[HSEsol] NaGe26Te27 (Fm-3m): magnetic moment per formula unit = 0.00 μB
[r²SCAN] Ca3HfCrO7 (I4mm) (remark: another spin order may be lower): magnetic moment per formula unit = 2.00 μB